- Be2SnSiAs4 [I-4]: MS1 cell volume V 330.5 Å³, number of atoms in the cell 16
- V13Ga3 [Amm2]: r²SCAN cell volume V 440.6 Å³, number of formula units Z 2
- Ca4Nd2Sn2CO [P4/mmm]: r²SCAN cell volume V (10 atoms) 243.8 Å³
- Sc2SnSe5 [C2/m]: r2SCAN+rVV10 cell volume V 813.4 Å³, number of atoms in the cell 32, volume per atom 25.42 Å³
- Ca2ZnO3 [P-3m1]: vdW-DF-C09 cell volume V (6 atoms) 72.95 Å³, volume per atom 12.16 Å³
- Ba2PuTiO6 [Fm-3m]: r2SCAN+U cell volume V (40 atoms) 591.6 Å³
- Sc2ZrRu2Zn2 [I4/mmm]: GGA-PBEsol cell volume V (14 atoms) 232.5 Å³
- Ge3Si2C3 [Fmm2]: GGA-PBEsol cell volume V 429.3 Å³, number of formula units Z 4, volume per atom 13.42 Å³
- L10 NiPd [P4/mmm]: MACE-MPA-0 (machine-learned potential) cell volume V (Z = 1) 26.76 Å³
- Ba24AuMo7O48 [P-1]: r²SCAN cell volume V 1296 Å³, number of atoms in the cell 80
- TiRhCu4 [F-43m]: PET-OMAD-S (machine-learned potential) cell volume V 295.4 Å³, number of formula units Z 4
- FeGe [Immm]: r²SCAN cell volume V (Z = 12) 347.3 Å³, volume per atom 14.47 Å³
- CaMg2TeO6 [P-1]: r²SCAN cell volume V (Z = 2) 243.0 Å³, volume per atom 12.15 Å³
- Cd2In2O5 [R3m]: HSE cell volume V (hexagonal axes) 395.1 Å³, number of atoms in the cell 27
- KTlSe2 [I4/mcm]: optB88-vdW cell volume V (Z = 4) 469.3 Å³
- RaCaFe4O8 [P-31m]: r2SCAN+U cell volume V 198.1 Å³, number of formula units Z 1
- Mn4Fe3Ni [P-4m2]: MEAM (force field) cell volume V (8 atoms) 96.24 Å³
- KTaWO6 [Ima2]: r²SCAN cell volume V 565.2 Å³, number of atoms in the cell 36, volume per atom 15.70 Å³
- frankdicksonite (BaF2): GGA-PBE cell volume V 244.7 Å³, number of atoms in the cell 12
- wurtzite ZnSe [P63mc]: PET-OMAD-S+D3(BJ) (machine-learned potential) cell volume V 86.69 Å³, number of atoms in the cell 4, volume per atom 21.67 Å³
- Co6Ga4Sn3Ge [C2]: GGA-PBEsol (remark: doubtful: it relaxed to a cell whose proportions differ from the given one's by over 8%) cell volume V (28 atoms) 398.5 Å³
- rutile GeO2 [P42/mnm]: GGA-PBEsol cell volume V (Z = 2) 56.91 Å³
- BaCdGeTe4 [Ama2]: r²SCAN cell volume V (28 atoms) 1053 Å³
- TaAsSe [Immm]: r²SCAN cell volume V (Z = 4) 227.3 Å³